Computed values

Formula & Symmetry & Theory & Remark & Result \\
\hline
YIn₁₁N₁₂ & No. 26 & r²SCAN+rVV10 & - & total magnetic moment 0.00 μB per formula unit \\
L12 Pt₃Fe & No. 221 & DFT (PBE) & other calculations of this phase find no net moment & magnetic moment 4.31 μB per formula unit \\
MnVO₄ & No. 14 & DFT-LDA & - & total spin moment 3.31 μB/formula unit \\
ScMg₅ & No. 164 & DFT (r2SCAN) & - & magnetic moment 0.00 μB/formula unit \\